{"formula": "Nb₂TaC₃", "sg": "P-3m1", "xc": "DFT-PBEsol", "intrinsic resistivity at 300 K [μΩ cm]": 19.1}
{"formula": "Hg₃SiF₆", "sg": "R-3", "xc": "optB86b-vdW", "mass density [g/cm^3]": 7.48, "formation energy with respect to competing phases [meV/atom]": -27}